First-principles data

Task: estimate the r2SCAN+rVV10 result for amorphous C76H14B10 at 1.926 g/cm³ (remark: a learned potential made the glass; this method failed its lab check; its conductivities tend to be low).
Answer: Allen-Feldman thermal conductivity (100 K) 0.431 W/(m K), Allen-Feldman thermal conductivity (150 K) 0.751 W/(m K), Allen-Feldman thermal conductivity (200 K) 1.06 W/(m K), Allen-Feldman thermal conductivity (250 K) 1.33 W/(m K), Allen-Feldman thermal conductivity (400 K) 1.92 W/(m K) and Allen-Feldman thermal conductivity (500 K) 2.15 W/(m K)

Q: What does r2SCAN+rVV10 give for amorphous Hf57Sc43 oxide (remark: a learned potential made the glass; this method failed its lab check; its conductivities tend to be low)?
A: The Allen-Feldman thermal conductivity (100 K) is 0.424 W/(m K), the Allen-Feldman thermal conductivity (150 K) is 0.611 W/(m K), the Allen-Feldman thermal conductivity (200 K) is 0.752 W/(m K), the Allen-Feldman thermal conductivity (250 K) is 0.852 W/(m K), the Allen-Feldman thermal conductivity (400 K) is 1.01 W/(m K) and the Allen-Feldman thermal conductivity (500 K) is 1.06 W/(m K).

Task: estimate the r2SCAN+rVV10 result for amorphous B68C32 at 1.972 g/cm³ (remark: a learned potential made the glass; this method failed its lab check; its conductivities tend to be low).
Answer: Allen-Feldman thermal conductivity (100 K) 0.413 W/(m K), Allen-Feldman thermal conductivity (150 K) 0.725 W/(m K), Allen-Feldman thermal conductivity (200 K) 1.01 W/(m K), Allen-Feldman thermal conductivity (250 K) 1.24 W/(m K), Allen-Feldman thermal conductivity (400 K) 1.67 W/(m K) and Allen-Feldman thermal conductivity (500 K) 1.83 W/(m K)

Q: What does r2SCAN+rVV10 give for a-Hf–La–O–N (23 at.% Hf, 16 at.% La, 43.3 at.% O and 17.7 at.% N) (remark: a learned potential made the glass; this method failed its lab check; its conductivities tend to be low)?
A: The Allen-Feldman thermal conductivity (100 K) is 0.404 W/(m K), the Allen-Feldman thermal conductivity (150 K) is 0.530 W/(m K), the Allen-Feldman thermal conductivity (200 K) is 0.620 W/(m K), the Allen-Feldman thermal conductivity (250 K) is 0.683 W/(m K), the Allen-Feldman thermal conductivity (400 K) is 0.779 W/(m K) and the Allen-Feldman thermal conductivity (500 K) is 0.808 W/(m K).